First-principles data

Calculations on 4H-ZnSe in P63mc with PBE+D3(BJ) yield a volume of the conventional unit cell of 180.8 Å³ and a number of atoms in the cell of 8.
Calculations on Zn2BaSi2 in #139 with SevenNet-l3i5 (machine-learned potential) yield a volume of the conventional unit cell (10 atoms) of 209.5 Å³.